DFT results

SrB4S7 (space group Pmn21) | DFT (r2SCAN) (remark: signs depend on the cell's orientation) | ions' part of the Pockels coefficient (r33) -0.01 pm/V | ions' part of the Pockels coefficient (r51) -0.21 pm/V | ions' part of the Pockels coefficient (r23) -0.14 pm/V | ions' part of the Pockels coefficient (r42) 0.13 pm/V | ions' part of the Pockels coefficient (r13) 0.48 pm/V
SrTeSe₂ (space group Pmn2₁, No. 31) | r2SCAN and r2SCAN+rVV10 (remark: signs depend on the cell's orientation) | ions' part of the Pockels coefficient (r33) -28.7 pm/V | ions' part of the Pockels coefficient (r13) -26.5 pm/V | ions' part of the Pockels coefficient (r51) -17.3 pm/V | ions' part of the Pockels coefficient (r23) 9.01 pm/V | ions' part of the Pockels coefficient (r42) -1.65 pm/V
SrGeSe2 (space group Pmc21) | r2SCAN and r2SCAN+rVV10 (remark: signs depend on the cell's orientation) | ions' part of the Pockels coefficient (r51) 2.18 pm/V | ions' part of the Pockels coefficient (r33) 2.51 pm/V | ions' part of the Pockels coefficient (r13) 0.21 pm/V | ions' part of the Pockels coefficient (r42) 0.38 pm/V | ions' part of the Pockels coefficient (r23) -0.55 pm/V
GaTe (space group R3m, No. 160) | r2SCAN and r2SCAN+rVV10 (remark: signs depend on the cell's orientation) | ions' part of the Pockels coefficient (r22) 0.15 pm/V | ions' part of the Pockels coefficient (r33) 0.29 pm/V | ions' part of the Pockels coefficient (r51) 0.06 pm/V | ions' part of the Pockels coefficient (r13) 0.06 pm/V
GaSb₃(PO₄)₆ (space group R3, No. 146) | DFT (r2SCAN) (remark: signs depend on the cell's orientation) | ions' part of the Pockels coefficient (r33) -0.21 pm/V | ions' part of the Pockels coefficient (r22) 0.12 pm/V | ions' part of the Pockels coefficient (r51) -0.13 pm/V | ions' part of the Pockels coefficient (r11) -0.03 pm/V | ions' part of the Pockels coefficient (r13) 0.01 pm/V | ions' part of the Pockels coefficient (r41) -0.03 pm/V